Calculated properties

formula	space group	system	functional	remark	result
C<sub>15</sub>H<sub>9</sub>BF<sub>2</sub>O<sub>3</sub>	No. 2	-	DFT-HSE06	-	calculated E<sub>gap</sub> 2.57 eV
LaOCl(001)/BaS(100)	-	-	r²SCAN+rVV10	-	ideal work of separation (W<sub>sep</sub>) 0.25 J m⁻²; minimum distance across the interface d<sub>min</sub> 3.26 Å; interfacial dipole energy 0.14 eV
gahnite (zinc aluminate)	-	[001]–[110] shear strain: +1.5%	DFT-PBEsol	doubtful	reciprocal of the direction-averaged inverse hole effective mass 0.884 m_0
Zr<sub>2</sub>SiAsTe<sub>2</sub>	No. 115	-	r²SCAN+rVV10	-	Si–As nearest-neighbor distance 2.64 Å; Zr–Si nearest-neighbor distance 2.79 Å; Zr–Te nearest-neighbor distance 2.98 Å
Fe<sub>3</sub>Pt<sub>2</sub>	No. 123	-	DFT-r2SCAN	-	DOS at E<sub>F</sub> with SOC 0.63 per eV per atom; cohesive energy with SOC 5.08 eV atom⁻¹
ScTaPd<sub>6</sub>	No. 123	-	DFT-r2SCAN	-	DOS at E<sub>F</sub> with SOC 0.26 per eV per atom
Y2MnTe4	Fd-3m	-	r²SCAN+rVV10	-	magnetization M 0.00 Bohr magnetons per atom
HfCo<sub>2</sub>Si<sub>2</sub>	No. 139	-	DFT-r2SCAN	-	modulus of elasticity in shear 123 GPa; tensile modulus 308 GPa; Poisson ratio 0.25; crystal density 8.96 g/cc; bulk modulus of elasticity 207 GPa; universal anisotropy factor A<sub>U</sub> 0.07
SrIr<sub>5</sub>Zn<sub>7</sub>	No. 44	-	DFT-r2SCAN	-	real part of the dielectric function at 633 nm -2.1; imaginary permittivity ε″ at 633 nm 21
VIr2Al8	Immm	(121) surface	DFT-r2SCAN	-	work function φ 4.00 eV
GeAsSe	C2/m	As vacancy	r²SCAN+rVV10 with HSE06 band edges	-	(1+/0) donor level above the valence band 0.20 eV; (1+/0) donor level below the conduction band 0.88 eV; (0/1-) acceptor level above the valence band 0.33 eV; (0/1-) acceptor level below the conduction band 0.75 eV
KSrReH9	Pnma	-	DFT-r2SCAN	-	absorption cross section per unit volume of a small sphere in water from 400 to 700 nm 17 μm²/μm³; absorption cross section per unit volume of a small sphere in water from 700 to 1350 nm 8.2 μm²/μm³